First-principles data

| Formula | Symmetry | Theory | Result |
|---|---|---|---|
| SnSi$_7$C$_2$Ge$_6$ | R3m | DFT-PBEsol | cell volume (hexagonal axes, 48 atoms) 916.4 Å³ |
| RhPt7B | I4mm | DFT-r2SCAN | unit cell volume (Z = 2) 260.1 Å³; volume per atom 14.45 Å³ |